Calculated properties

Hf3ZrS8 in P2/m was studied in vdW-DF2 (remark: doubtful: it includes the strain energy of another functional's geometry), where its energy difference ΔE with respect to the R3̄m ordered configuration equals 0.020 meV per atom.